HgGa4As4Se (R3m, #160), Hg vacancy (VHg), growth conditions giving the lowest defect formation energy | r²SCAN+rVV10 with HSE06 band edges | formation energy (EF = Eg/2) 0.87 eV
C15H15NO8 (P-1, #2), C vacancy (VC), Wyckoff position 2i (0.33, 0.38, 0.08), chemical potentials set by the decomposition products | r²SCAN+rVV10 with HSE06 band edges | formation energy (EF = Eg/2) 0.23 eV
ilmenite-type ZnTiO3 (R-3, #148), O vacancy (VO), growth conditions giving the lowest defect formation energy | r²SCAN with HSE06 band edges (remark: further charges may be stable) | formation energy (EF = Eg/2) 0.29 eV
monoclinic ZrO2, Cl at the O position (ClO), Wyckoff position 4e (0.43, 0.17, 0.66), at the chemical potential limit most favorable to the defect | r²SCAN with HSE06 band edges | formation energy (EF = Eg/2) 0.63 eV
Cd2ZnTe3 (Cc, #9), In at the Cd position (InCd), at (0.0, 0.25, 0.5) on Wyckoff site 4a, growth optimized to form this defect | r²SCAN+rVV10 with HSE06 band edges (remark: further charges may be stable) | formation energy (EF = Eg/2) 0.13 eV
K2MgH4 (I4/mmm, #139), H self-interstitial (H_i), at the chemical potentials of the host's decomposition phases | r²SCAN with HSE06 band edges | formation energy (EF = Eg/2) 1.57 eV
Cu2MgSiSeS3 (Cm, #8), F at the S position (FS), at (0.89, 0, 0.73) on Wyckoff site 2a, growth optimized to form this defect | r²SCAN with HSE06 band edges | formation energy (EF = Eg/2) 2.23 eV
Au3SbS3 (R3c, #161), Sb vacancy (VSb), growth conditions giving the lowest defect formation energy | r²SCAN with HSE06 band edges | formation energy (EF = Eg/2) 2.15 eV
hexagonal Ga2S3 (P61), Ga on S's site, site 6a at 0.0 0.35 0.87, in the growth that favours it most | r²SCAN with HSE06 band edges (remark: further charges may be stable) | formation energy (EF = Eg/2) 2.58 eV
LaGeBO5 stillwellite (P31, #144), F at the O position (FO), at (0.55, 0.39, 0.66) on Wyckoff site 3a, growth optimized to form this defect | r²SCAN with HSE06 band edges | formation energy (EF = Eg/2) 0.95 eV
Ba3Al3As5 (R-3c, #167), As vacancy (VAs), Wyckoff position 18e (0.63, 0, 0.25), at the chemical potential limit most favorable to the defect | r²SCAN+rVV10 with HSE06 band edges (remark: further charges may be stable) | formation energy (EF = Eg/2) 1.41 eV
TlLuTe2 (R-3m, #166), Zr at the Lu position (ZrLu), growth conditions giving the lowest defect formation energy | r²SCAN+rVV10 with HSE06 band edges | formation energy (EF = Eg/2) 0.47 eV
BaGa2Se4 (Cccm, #66), Si at the Ga position (SiGa), growth conditions giving the lowest defect formation energy | r²SCAN+rVV10 with HSE06 band edges (remark: further charges may be stable) | formation energy (EF = Eg/2) 0.15 eV
SnTa2O6 (C2/c, #15), Cl at the O position (ClO), 8f position, fractional coordinates 0.07, 0.08, 0.59, synthesis conditions most favouring the defect | r²SCAN with HSE06 band edges | formation energy (EF = Eg/2) 1.64 eV
wurtzite AlN (P63mc, #186), As at the Al position (AsAl), growth conditions giving the lowest defect formation energy | r²SCAN with HSE06 band edges | formation energy (EF = Eg/2) 3.54 eV
CuMg2AlSe4 (I-42m, #121), Li at the Mg position (LiMg), growth conditions giving the lowest defect formation energy | r²SCAN with HSE06 band edges | formation energy (EF = Eg/2) 0.11 eV